compound & space group & case & method & softest optical mode frequency at q = 0 (negative if unstable) [cm⁻¹] \\
\hline
Cu$_5$In & C2/m & biaxial ε$_∥$ = -3%, (001) plane & PET-OMat-S (machine-learned potential) & 65.66 \\